DFT results

We ran MACE-MPA-0 (machine-learned potential) on In6Ga6As11P (Amm2) and found that its conventional cell volume (48 atoms) is 1341 Å³.
We ran GGA-PBEsol on BeHg3S4 (P-43m) and found that its conventional cell volume (Z = 1) is 176.5 Å³.